DFT results

Zr4Zn2S (C2/m); r2SCAN; unit-cell volume: 271.7 Å³; number of formula units Z: 2
PbLu2O2 (#139); r2SCAN; unit-cell volume: 193.8 Å³; number of atoms in the cell: 10; volume per atom: 19.38 Å³
zinc germanium nitride (#160); vdW-DF-cx; unit-cell volume (hexagonal axes, Z = 3): 138.8 Å³
Bi6RuO12 (P-1); r2SCAN; unit-cell volume: 284.8 Å³; number of formula units Z: 1; volume per atom: 14.99 Å³
PbGe2Te3 (#11); PET-OMat-S (machine-learned potential); unit-cell volume (12 atoms): 378.4 Å³
(NH4)6Sb4(SO4)3F12 (P3); PBE+D3; unit-cell volume (Z = 3): 1922 Å³
CS2 (Pa-3); HSE06+D3; unit-cell volume (12 atoms): 368.1 Å³; volume per atom: 30.68 Å³
Bi3Sb3WO12 (R3); r²SCAN+D3(BJ); unit-cell volume (hexagonal axes): 879.5 Å³; number of formula units Z: 3; volume per atom: 15.43 Å³
Ca2Mn3O8 (C2/m); r2SCAN; unit-cell volume: 297.7 Å³; number of atoms in the cell: 26
AgCuAl2Se4 (I-42m); r²SCAN+D3(BJ)-ATM; unit-cell volume: 364.2 Å³; number of formula units Z: 2
LaScAl2O6 (#44); PBEsol; unit-cell volume (20 atoms): 204.2 Å³
Hf3CN2 (#164); PBEsol; unit-cell volume (Z = 1): 70.24 Å³
AuIn15Mo8O48 (#8); r²SCANh; unit-cell volume (Z = 2): 1755 Å³
AlScZr2 (#25); r2SCAN; unit-cell volume: 85.45 Å³; number of atoms in the cell: 4
Li8HfO6 (#148); LDA; unit-cell volume (hexagonal axes, 45 atoms): 382.9 Å³
CaThCl6 (#148); r²SCAN+rVV10; unit-cell volume (hexagonal axes, Z = 3): 702.5 Å³